- Mn$_2$SbI (R$\bar{3}$m): r²SCAN+rVV10 total moment μ$_{tot}$ 0.00 μB per formula unit
- ZrGa2 (Cmmm): PBE net moment m per formula unit 0.00 μ_B
- Ta5Ge (P21/m): r²SCAN net moment 0.00 μB/formula unit
- CoPdNi (I4mm): LAK magnetic moment 3.14 μB per formula unit
- rock-salt PuSb: mTASK (remark: other calculations of this phase find no net moment) net magnetic moment 5.04 μB/formula unit
- PbSc2O4 (Pnma): B3LYP total magnetic moment 0.00 μB/formula unit
- NiCu$_3$Al$_6$ (P3m1): r²SCAN net magnetic moment 0.00 μB per formula unit
- EuLiSF (P4/nmm): HSE12s (remark: another spin order may be lower) total spin moment 7.0 μB per formula unit